Ba3GeO5 in P-43m | r2SCAN meta-GGA | C11: 100 GPa | C12: 65.4 GPa | C44: 32.1 GPa
lanthanum palladium silicide LaPd3Si2 in C2/m | r2SCAN meta-GGA | C44: 67.0 GPa | C55: 46.7 GPa | C66: 55.5 GPa | C15: 5.5 GPa | C25: 8.8 GPa | C35: -13.4 GPa
CaVP2O7 in P-1 | r²SCAN+U | C11: 94.9 GPa | C12: 56.5 GPa | C13: 51.8 GPa | C22: 194 GPa | C23: 38.1 GPa | C33: 186 GPa
Y2CuB2 in Cmmm | r2SCAN meta-GGA | C44: 53.2 GPa | C55: 44.0 GPa | C66: 55.2 GPa
SnCO3 in Pnma | r²SCAN+rVV10 (remark: elastically unstable) | C44: -3.9 GPa | C55: 11.2 GPa | C66: 0.4 GPa
La3RuPd in P-1 | r2SCAN meta-GGA | C45: -2.7 GPa | C46: -2.3 GPa | C56: 0.3 GPa
Ag3TiTe4 in P-43m | r²SCAN+rVV10 | C11: 28.4 GPa | C12: 9.9 GPa | C44: 0.2 GPa
ordered In1.75Ga0.25O3 in C2/c | r2SCAN meta-GGA | C44: 70.5 GPa | C55: 67.6 GPa | C66: 65.3 GPa | C15: -0.4 GPa | C25: 0.3 GPa | C35: 0.2 GPa
intermetallic NpGa4 in Imma | r2SCAN meta-GGA | C11: 125 GPa | C12: 50.0 GPa | C13: 56.8 GPa | C22: 140 GPa | C23: 32.3 GPa | C33: 159 GPa
intermetallic WAl6 in Cmcm | r2SCAN meta-GGA | C44: 43.3 GPa | C55: 41.2 GPa | C66: 61.9 GPa
intermetallic Ba2PdSn3 in Fmmm | r2SCAN meta-GGA | C44: 18.4 GPa | C55: 24.3 GPa | C66: 19.3 GPa
Ca3Ag4Al2 in C2/m | r2SCAN meta-GGA | C44: 18.3 GPa | C55: 22.0 GPa | C66: 22.0 GPa | C15: -5.0 GPa | C25: -6.6 GPa | C35: -11.5 GPa
lead iron fluoride Pb8Fe3F24 in P-1 | r²SCAN+U | C11: 78.7 GPa | C12: 43.3 GPa | C13: 38.0 GPa | C22: 88.9 GPa | C23: 34.4 GPa | C33: 76.0 GPa
CaPS4 in P-1 | r²SCAN+rVV10 | C11: 20.4 GPa | C12: 10.9 GPa | C13: 13.7 GPa | C22: 31.4 GPa | C23: 14.8 GPa | C33: 44.2 GPa
titanium niobium oxide Ti3NbO8 in P2/m | r²SCAN+U | C11: 291 GPa | C12: 154 GPa | C13: 204 GPa | C22: 358 GPa | C23: 146 GPa | C33: 297 GPa
C14H18N2Ni2O14 in P-1 | r²SCAN+U+rVV10 | C11: 92.1 GPa | C12: 31.8 GPa | C13: 31.4 GPa | C22: 38.2 GPa | C23: 31.1 GPa | C33: 44.3 GPa
C20H12N2O2 in P-1 | r²SCAN+rVV10 | C24: 0.0 GPa | C25: 0.5 GPa | C26: 15.0 GPa | C34: 6.4 GPa | C35: -8.3 GPa | C36: -3.8 GPa
Ti4Fe2Ga5 in P2/m | r2SCAN meta-GGA | C44: 77.3 GPa | C55: 59.7 GPa | C66: 90.5 GPa | C15: -22.5 GPa | C25: 2.9 GPa | C35: 11.2 GPa
monoclinic Li2Co(SO4)2 | r²SCAN+U | C44: 40.7 GPa | C55: 26.1 GPa | C66: 29.9 GPa | C15: 4.0 GPa | C25: 1.3 GPa | C35: -2.1 GPa
C8H16CoO12 in P-1 | r²SCAN+U+rVV10 | C11: 28.8 GPa | C12: 12.9 GPa | C13: 15.3 GPa | C22: 47.0 GPa | C23: 23.2 GPa | C33: 52.5 GPa
Cu3AlTe4 in I-42m | r²SCAN+rVV10 | C11: 69.9 GPa | C12: 57.7 GPa | C13: 55.8 GPa | C33: 76.9 GPa | C44: 21.0 GPa | C66: 20.1 GPa
calcium iron silicide Ca2FeSi2 in C2/m | r2SCAN meta-GGA | C44: 52.9 GPa | C55: 46.8 GPa | C66: 53.5 GPa | C15: -14.1 GPa | C25: 6.9 GPa | C35: -5.3 GPa
CaVO(AsO4) in P21 | r2SCAN meta-GGA | C11: 178 GPa | C12: 62.8 GPa | C13: 46.6 GPa | C22: 202 GPa | C23: 43.0 GPa | C33: 101 GPa
intermetallic LaNi4Sn in Cmmm | r2SCAN meta-GGA | C44: 30.7 GPa | C55: 92.4 GPa | C66: 46.2 GPa